compound; space group; functional; remark; result
Pb4OSe3; P21/m, No. 11; r²SCAN+rVV10; -; "largest principal effective mass of holes 3.17 mₑ; VB1–VB2 splitting at the VBM 0.20 eV; smallest vertical gap to the next band up among states near the conduction band edge 0.00 eV; minimum splitting between the top two valence bands near the VBM 0.00 eV"
GaSeBr; Pmn21; a calculation of effective masses (r²SCAN on HSE06+D3's structure, without spin-orbit coupling); or more; largest principal effective mass of holes 50 mₑ